DFT results

compound & space group & theory & result \\
\hline
hcp Co & - & DFT (PBEsol) & cell volume V 20.62 Å³; number of atoms in the cell 2 \\
Pd4Ni2Si5Ge3 & Cm, monoclinic & DFT (PBEsol) & volume of the conventional unit cell 420.2 Å³; number of atoms in the cell 28 \\
LaTaSiO6 & C2221 & DFT (PBE) & unit-cell volume 515.5 Å³; number of formula units Z 4 \\
cubic BAs & F-43m, cubic & DFT (PBEsol) & cell volume V (8 atoms) 109.2 Å³ \\
Sr2InNbO6 & Amm2, orthorhombic & SevenNet-0 (machine-learned potential) & cell volume (Z = 2) 290.3 Å³; volume per atom 14.51 Å³ \\
rock salt CuO & - & SevenNet-0 (machine-learned potential) & conventional cell volume (Z = 4) 76.08 Å³ \\
HfN & P63/mmc, hexagonal & LAK & cell volume V (Z = 2) 47.11 Å³ \\
Lu8Y7CrO24 & P-3m1, trigonal & r²SCAN0 & conventional cell volume (Z = 1) 567.2 Å³ \\
CO2 & Pnma, orthorhombic & HSE06+D3 & unit cell volume (Z = 4) 183.9 Å³ \\
InGeSbTe4 & R3m & rev-vdW-DF2 & unit cell volume (hexagonal axes) 630.0 Å³; number of atoms in the cell 21 \\
CaMgLa2O5 & Immm & DFT (PBEsol) & unit cell volume 261.2 Å³; number of formula units Z 2 \\
Sr3CaAg & Cm & DFT (r2SCAN) & cell volume V (Z = 4) 873.8 Å³ \\
PtOF2 & Cmc21, orthorhombic & r²SCAN+rVV10 & volume of the unit cell (Z = 4) 187.2 Å³ \\
Ta4Nb4Cr12Co3Ni & C2/m & SevenNet-l3i5 (machine-learned potential) & cell volume V 656.0 Å³; number of formula units Z 2; volume per atom 13.67 Å³ \\
Eu5NiSn3 & P63/mcm & PBE+U & unit-cell volume (18 atoms) 577.6 Å³ \\
Zr2TiSe3Te3 & P3m1 & r²SCAN+D3(BJ) & unit cell volume (Z = 1) 242.8 Å³; volume per atom 26.98 Å³ \\
GaSiO3 & C2/c, monoclinic & DFT (r2SCAN) & cell volume (40 atoms) 446.8 Å³ \\
YCu3P2 & P-3m1, trigonal & DFT (PBEsol) & cell volume V 86.59 Å³; number of atoms in the cell 6 \\
TlInS2-III & P63/mmc & DFT (r2SCAN) & unit cell volume 193.3 Å³; number of atoms in the cell 8 \\
TiNiIrPt & Pmmm & DFT (r2SCAN) & unit cell volume 54.68 Å³; number of formula units Z 1 \\
Li2SrSiO4 & P3121, trigonal & DFT (PBEsol) & unit cell volume 270.2 Å³; number of formula units Z 3 \\
YRhPd4Au2 & P4/mmm, tetragonal & DFT (PBE) & unit cell volume 135.7 Å³; number of atoms in the cell 8 \\
K2UF6 & P-62m & SevenNet-0 (machine-learned potential) & unit-cell volume (9 atoms) 144.6 Å³ \\
Pb7S5Se2 & R-3m, rhombohedral & DFT (PBEsol) & volume of the unit cell (hexagonal axes) 1111 Å³; number of atoms in the cell 42; volume per atom 26.44 Å³ \\